DFT results

HSE06 gives CdZn7S6Se2 in Cm a calculated largest E_g near the Fermi energy of 2.688 eV and a calculated energy gap between occupied and unoccupied states of 2.688 eV. r2SCAN gives In3Ca8 in P-1, #2 a calcium 3d density of states at the Fermi energy per eV per calcium atom of 0.27, an indium 5s density of states at the Fermi energy per eV per indium atom of 0.003 and an indium 5p density of states at the Fermi energy per eV per indium atom of 0.16. r2SCAN predicts that BaRhZn3 in C2/m has a ρλ product along the least favorable axis of 35.2 ×10⁻¹⁶ Ω m². r2SCAN+rVV10 predicts that V2HgO2F8 in P-1, #2 has a 5d orbital population per Hg atom (occupied states) of 9.9, a centroid of the occupied Hg 5d PDOS (E_VBM = 0) of -3.28 eV, a 3d orbital population per V atom (occupied states) of 2.8, a centroid of the occupied V 3d PDOS (E_VBM = 0) of -2.80 eV, a 2p orbital population per O atom (occupied states) of 4.3 and a centroid of the occupied O 2p PDOS (E_VBM = 0) of -1.19 eV. MS-B86bl gives BaAgInP2 in C2/m a calculated minimum direct band gap of 0.475 eV. r2SCAN predicts that CoGd3 in Pnma, #62 has a 5d orbital population per Gd atom (occupied states) of 2.2, a DOS-weighted average of E − E_F over occupied Gd 5d states of -1.41 eV, a 4f orbital population per Gd atom (occupied states) of 7.0, a DOS-weighted average of E − E_F over occupied Gd 4f states of -5.30 eV, a 3d orbital population per Co atom (occupied states) of 7.9 and a DOS-weighted average of E − E_F over occupied Co 3d states of -1.84 eV. r2SCAN with HSE06 band edges gives a chlorine atom occupying an oxygen lattice site in ZnSe2O5 in Pbcn, #60 (4c position, (x, y, z) = (0, 0.43, 0.25), μ_i fixed by equilibrium with the crystal's decomposition products) (remark: further charges may be stable) an energy of defect formation with the Fermi level at the gap centre of 2.42 eV. SevenNet-0 (machine-learned potential) predicts that PbCa4SeI2 in P2/m, #10 (remark: doubtful: it relaxed to a cell whose proportions differ from the given one's by over 8%) has a K_0 of 26 GPa.